{"formula": "Be5Pt", "sg": "F-43m", "xc": "DFT-PBEsol", "polycrystalline shear modulus in the Voigt-Reuss-Hill approximation [GPa]": 169.4, "Young's modulus (Voigt–Reuss–Hill average) [GPa]": 384.1, "single-crystal elastic constant C11 [GPa]": 411.9, "single-crystal elastic constant C12 [GPa]": 56.27, "single-crystal elastic constant C44 [GPa]": 164.0}
{"formula": "ZnTe", "sg": "F-43m", "case": "+1% uniaxial strain along [111]", "lab value": "unstrained ZnTe (F-43m): shear modulus 23.5 GPa, Young's modulus 61.1 GPa, Poisson's ratio 0.31, longitudinal speed of sound 3.8 km/s (298 K)", "xc": "DFT-PBEsol", "polycrystalline shear modulus in the Voigt-Reuss-Hill approximation [GPa]": 24.10, "Young's modulus (Voigt–Reuss–Hill average) [GPa]": 62.37, "energy relative to the unstrained structure [meV atom⁻¹]": 0.374, "ν (Hill average)": 0.294, "polycrystalline longitudinal sound velocity [km/s]": 3.802}